First-principles data

formula  space group  system  functional  remark  result
orthorhombic Y2ZnSi3  #44  -  r2SCAN  -  mean atomic volume 19.1 Å3/atom
orthorhombic YbAuAl  #62  -  r2SCAN  -  number of electrons in occupied 3p states per Al atom 2.3; mean energy of the filled aluminum 3p states measured from the Fermi level -2.89 eV
Fm-3m SrCl2(111) on I41/a SrAu2O4(110)  -  -  r²SCAN+rVV10  -  W_sep 1.09 J/m2; minimum atom–atom distance between film and substrate 2.31 Å; interface dipole potential 0.37 eV
SrMg2As2  P-3m1  at 600 K  r²SCAN+rVV10  -  κ_lat (a axis) 4.1 W/m-K; phonon thermal conductivity along b 4.1 W/m-K; lattice thermal conductivity along the c axis 3.8 W/m-K
rhombohedral Ag3Sc3TiS8  #166  conduction-band electrons  HSE06 with spin–orbit coupling  -  maximum S²σ/τ at 300 K 28 ×10¹⁰ W/(m K² s); maximum S²σ/τ at 600 K 44 ×10¹⁰ W/(m K² s); maximum S²σ/τ at 900 K 47 ×10¹⁰ W/(m K² s)
tetragonal Ca2Rh3IrSn4  #115  -  r2SCAN  -  main component Vzz of the EFG tensor at Ca 0.56 ×10²¹ V/m²; EFG asymmetry parameter η at the Ca site 0.46; magnitude of CQ(Ca) 0.552 MHz; highest Ca NQR frequency 0.116 MHz
monoclinic Na3BiMg2O6  #12  -  r2SCAN  -  Mg rms displacement from equilibrium along a, ⟨u_a²⟩^(1/2), at 298 K 0.069 Å; u_rms(Mg) along b at 298 K 0.069 Å; root mean square atomic displacement (Mg, ∥ c, 298 K) 0.079 Å; O rms displacement from equilibrium along a, ⟨u_a²⟩^(1/2), at 298 K 0.074 Å; u_rms(O) along b at 298 K 0.074 Å; root mean square atomic displacement (O, ∥ c, 298 K) 0.077 Å
PaAs2(001) [P4/nmm] on a Cu2GeTe3(010) [Imm2] substrate  -  -  r²SCAN+rVV10  -  W_sep 0.65 J/m2; minimum atom–atom distance between film and substrate 2.37 Å; contact potential 0.03 eV
rhombohedral RbSmSe2  #166  at 300 K  r²SCAN+rVV10  -  a-axis lattice thermal conductivity of a single 100 nm grain 3.0 W/m-K; intragrain lattice thermal conductivity along b for a grain size of 100 nm 3.0 W/m-K; lattice thermal conductivity along the c axis within a single 100 nm grain 1.5 W/m-K
monoclinic RbC2AsO6  #15  -  r2SCAN  -  formation energy relative to the convex hull 65 meV/atom; cohesion energy 5.04 eV per atom; crystallographic density Dx 2.92 g cm⁻³
K2SBr6  Fm-3m  -  r²SCAN+rVV10  -  mean atomic volume 29.4 Å3/atom
hexagonal GdIrIn  #189  -  r2SCAN  -  number of electrons in occupied 5s states per In atom 1.1; mean energy of the filled indium 5s states measured from the Fermi level -6.04 eV; number of electrons in occupied 5p states per In atom 2.0; mean energy of the filled indium 5p states measured from the Fermi level -2.92 eV
amorphous HfAl2O5  -  interstitial C, mean over sites  HSE06  this method failed its lab check; a learned potential made the glass  defect U_eff, charge state +3 -1.61 eV; defect U_eff, charge state +2 2.07 eV; defect U_eff, charge state +1 -0.18 eV; defect U_eff, charge state 0 0.13 eV; defect U_eff, charge state -1 0.03 eV; defect U_eff, charge state -2 0.95 eV
tetragonal CaZn2GaAl  #119  point defect In_Zn, 1 in 10  HISS  -  density of states within about 0.4 eV of the Fermi energy 0.239 states/eV per atom
rhombohedral LaScIn2O6  #148  -  HSE06  without LO-TO splitting  maximum zone-center phonon frequency (no LO-TO splitting) 599 cm⁻¹
rhombohedral Zn8O2(BO3)3(OH)3  #155  -  r2SCAN  -  mean atomic volume 12.0 Å3/atom
monoclinic Tl3As2Br9  #8  -  r²SCAN+rVV10  -  number of electrons in occupied 6s states per Tl atom 2.0; thallium 6s band centre (filled states only, valence band top at zero) -4.02 eV; number of electrons in occupied 6p states per Tl atom 0.7; number of electrons in occupied 4s states per As atom 1.9; arsenic 4s band centre (filled states only, valence band top at zero) -9.72 eV; number of electrons in occupied 4p states per As atom 2.4
tetragonal YFeCd5  #123  -1.6% biaxial strain in the (110) plane  PBEsol  not the ground state  out-of-plane strain ε⊥ for the (110) orientation 1.822 %
trigonal NaLiNpF6  #163  -  r2SCAN  -  mean atomic volume 13.9 Å3/atom
anti-CdI2-type Ti2O  P-3m1  +2% uniaxial strain along [1-100], other dimensions held  HSE06  -  frequency of the lowest Γ-point optical mode (negative values denote imaginary frequencies) 171.3 cm⁻¹
orthorhombic KGaSb4  #62  temperature: 600, carriers: electrons, doping: 19  r2SCAN  -  Fröhlich scattering fraction for electrons in the impurity-free crystal at 600 K 81 %; intrinsic electron–polar-phonon scattering rate at 600 K 28.9 per ps; deformation potential constant E1 for electrons 3.9 eV; electronic relative permittivity εel provided to AMSET 11.9
orthorhombic Sr5PtC2S2  #63  -  r2SCAN  -  crystallographic density Dx 4.34 g cm⁻³; energy above the convex hull of competing phases 129 meV/atom; cohesion energy 4.70 eV per atom; density of states at the Fermi energy 0.23 per eV per atom
monoclinic Ag2HgSiS2Se2  #5  -  r2SCAN  -  average electron effective mass 0.16 m_0
tetragonal ordered AgCl0.75Br0.25  #121  -  r²SCAN+D3(BJ)-ATM  -  direction-averaged optical dielectric constant 3.678; polarization-averaged long-wavelength refractive index 1.918